| Formula | Space group | Method | Remark | Result |
|---|---|---|---|---|
| tetragonal Sr2Ir2SnSi | P4mm | DFT-PBEsol | - | unit cell volume 139.6 Å³; number of formula units Z 1 |
| VFeCoIn | F-43m | DFT-PBEsol | not the ground state | volume of the conventional unit cell 206.1 Å³; number of formula units Z 4 |
| trigonal Ba3HfZrSnO9 | P3m1 | DFT (r2SCAN) | - | volume of the conventional unit cell (15 atoms) 217.5 Å³; volume per atom 14.50 Å³ |
| trigonal Cd2HgZn3S6 | P3m1 | DFT-PBE | - | unit cell volume 280.4 Å³; number of atoms in the cell 12 |
| orthorhombic NaLi2F3 | Immm | PBE+D3(BJ) | - | cell volume (12 atoms) 116.1 Å³ |
| orthorhombic Sc3Pt2In3 | Cmcm | DFT (r2SCAN) | - | volume of the conventional unit cell 668.8 Å³; number of formula units Z 4 |
| TiTaNbMo5 | Immm | DFT (r2SCAN) | - | unit cell volume 258.8 Å³; number of formula units Z 2; volume per atom 16.17 Å³ |
| TiMoN2 | I41/amd | MS1 | - | unit cell volume 157.2 Å³; number of formula units Z 4; volume per atom 9.825 Å³ |